{"formula": "Cs2PO3F", "sg": "Pnma", "xc": "DFT-PBEsol", "volume of the unit cell [Å³]": 573.5, "number of formula units Z": 4, "volume per atom [Å³]": 20.48}
{"formula": "PdCaH", "sg": "P4/mmm", "xc": "DFT-r2SCAN", "volume of the unit cell [Å³]": 45.63, "number of formula units Z": 1}
{"formula": "Mg3Cd3S5Te", "sg": "P3m1", "xc": "r2SCAN+SOC", "volume of the unit cell (12 atoms) [Å³]": 305.6}
{"formula": "Co2BaAs2O8", "sg": "R-3", "xc": "MACE-MPA-0 (machine-learned potential)", "volume of the unit cell (hexagonal axes) [Å³]": 549.9, "number of formula units Z": 3, "volume per atom [Å³]": 14.10}